First-principles data

With r2SCAN with HSE06 band edges, we obtain for the Ta vacancy (V_Ta) in B-Ta₂O₅ (Δμ at the growth limit of lowest defect ΔHf) a defect formation energy ΔHD,q (q = +1, EF = EV) of 6.04 eV, a defect formation energy ΔHD,q (q = 0, EF = EV) of 6.96 eV, a defect formation energy ΔHD,q (q = -1, EF = EV) of 8.71 eV, a defect formation energy ΔHD,q (q = -2, EF = EV) of 10.91 eV, a defect formation energy ΔHD,q (q = -4, EF = EV) of 16.04 eV and a defect formation energy ΔHD,q (q = -5, EF = EV) of 17.84 eV.

With r²SCAN, we obtain for Ca5Cu6O12 [P2/c] a total magnetic moment per atom of 0.0 Bohr magnetons per atom.

With r²SCAN, we obtain for Yb₂HfO₄(100) surface [Pbam, #55] a surface energy per unit area of 1.2 J/m2.

With r²SCAN, we obtain for ordered SrGa₀.₅Al₀.₅ [P2₁/m, #11] (remark: metallic, and in good metals electrons carry most of the heat) a ratio of bulk to shear moduli (K/G) of 1.76, a longitudinal sound velocity of 3.95 km/s, a transverse sound velocity of 2.24 km/s, an average acoustic velocity of 2.49 km/s, a Debye temperature θD of 233 K and a minimum lattice thermal conductivity of 0.46 W/mK.

With r²SCAN, we obtain for YTiTaO₆ [P3̄1c, #163] a computed minimum direct energy gap of 3.88 eV and a computed band gap including spin-orbit coupling of 3.86 eV.

Calculations on TaWSe₃Te [P3m1, #156] with HSE yield a density of states within about 0.4 eV of the Fermi energy of 0.329 states/eV per atom.

With r²SCAN, we obtain for ZnIn14Sn [P4/mmm] a Zn 3d orbital occupancy per atom of 10, a zinc 3d band centre (filled states only, Fermi level at zero) of -7.38 eV, an In 5s orbital occupancy per atom of 1.3, an indium 5s band centre (filled states only, Fermi level at zero) of -4.49 eV, an In 5p orbital occupancy per atom of 1.7 and an indium 5p band centre (filled states only, Fermi level at zero) of -3.66 eV.

With r2SCAN with HSE06 band edges, we obtain for a Li-on-Mg substitution (Li_Mg) in ilmenite-type MgSnO₃ [R3̄, #148] a ZPL energy for electron capture by the 0 charge state of 3.09 eV, a Franck–Condon relaxation energy on electron trapping by the 0 charge state of 1.12 eV, a mean phonon energy Eph for capture of an electron by the 0 charge state of 55 meV, a Huang–Rhys factor S (lower bound, electron capture, q = 0) of 20.2, a configuration-coordinate crossing-point barrier for electron capture by the 0 charge state of 0.88 eV and a luminescence band maximum for radiative capture of an electron by the defect with charge 0 of 1.98 eV.